Calculations on BiMgCa2Sb in Cmc2_1, no. 36 with r2SCAN+rVV10 yield a rms displacement along one axis at 298 K (Ca) of 0.128 Å, a rms displacement along one axis at 298 K (Mg) of 0.117 Å, a rms displacement along one axis at 298 K (Bi) of 0.120 Å and a rms displacement along one axis at 298 K (Sb) of 0.098 Å.
Calculations on Np3ZnTl2O12 in P-1, no. 2 with r2SCAN+U yield a nearest neighbours (Np–O) of 1.85 Å, a nearest neighbours (Zn–O) of 2.02 Å and a nearest neighbours (Tl–O) of 2.78 Å.
With DFT (r2SCAN), we obtain for VPa3Ba4O12 in Im-3m, no. 229 an absorption of a small sphere in water (400 to 700 nm) of 4.3 μm²/μm³ and an absorption of a small sphere in water (700 to 1350 nm) of 0.88 μm²/μm³.
With DFT (r2SCAN), we obtain for Rb2AgBrF3 in Amm2 a nearest neighbours (Ag–F) of 2.08 Å, a nearest neighbours (Ag–Br) of 2.49 Å and a nearest neighbours (Rb–F) of 2.81 Å.